DFT results

| Compound | Symmetry | Method | ΔE_coh (AFQMC − DFT) [eV per atom] |
|---|---|---|---|
| BaPbO3 | Imma | AFQMC on cohesion (against r2SCAN) | 0.11 |
| ordered In0.25Al0.75N | Cm, #8 | AFQMC on cohesion (against r2SCAN) | 0.07 |